Calculated properties

- tetragonal SrBaO2 [No. 123]: MACE-MPA-0 (machine-learned potential) volume of the unit cell 79.33 Å³, number of atoms in the cell 4
- orthorhombic TaHgS2 [No. 57]: r²SCAN+rVV10 unit cell volume (16 atoms) 343.4 Å³
- La2Ag2V3O10 [I4/mmm]: PBE+U conventional cell volume 425.7 Å³, number of formula units Z 2, volume per atom 12.52 Å³
- rhombohedral Al2PAs [No. 160]: MACE-MPA-0 (machine-learned potential) unit cell volume (hexagonal axes) 263.2 Å³, number of atoms in the cell 12